Simulation summary

- Ga2InNSbAs (Cm, no. 8): r²SCAN unit cell volume (Z = 2) 259.8 Å³, volume per atom 21.65 Å³
- hexagonal terbium indate (P63cm, no. 185): B3LYP cell volume 435.0 Å³, number of atoms in the cell 30
- NbWSe4 (P-6m2, no. 187): GFN1-xTB (tight binding) volume of the conventional unit cell 110.0 Å³, number of atoms in the cell 6
- CsCl-type VRu: vdW-DF-cx cell volume V 26.55 Å³, number of formula units Z 1
- Cs4PtAu3 (C2/m): GGA-PBEsol unit-cell volume (16 atoms) 591.5 Å³, volume per atom 36.97 Å³
- Pb2CdTe3 (P-3m1, no. 164): GGA-PBEsol unit cell volume 187.1 Å³, number of formula units Z 1
- manganese tellurite (Pnma, no. 62): HSE conventional cell volume (Z = 4) 261.0 Å³, volume per atom 13.05 Å³
- lanthanum tantalate (P2/c, no. 13): HSE volume of the conventional unit cell 165.0 Å³, number of formula units Z 2
- bcc vanadium: DFT-LDA unit cell volume 25.08 Å³, number of atoms in the cell 2
- TaNb3W2Zn2 (I4mm, no. 107): PET-OMat-S (machine-learned potential) unit cell volume 268.9 Å³, number of formula units Z 2
- rock salt hafnium carbide: DFT-LDA unit cell volume 95.91 Å³, number of atoms in the cell 8, volume per atom 11.99 Å³
- ScGaAl (Pmma, no. 51): HSE unit cell volume 107.6 Å³, number of formula units Z 2, volume per atom 17.93 Å³